Calculated properties

[MACE-MPA-0 (machine-learned potential)] anti-Ruddlesden-Popper Sr4Sb2O [I4/mmm]: cell volume V (Z = 2) = 433.5 Å³, volume per atom = 30.96 Å³
[DFT (r2SCAN)] mullite-type Bi2Fe2Al2O9: cell volume V (Z = 2) = 388.5 Å³, volume per atom = 12.95 Å³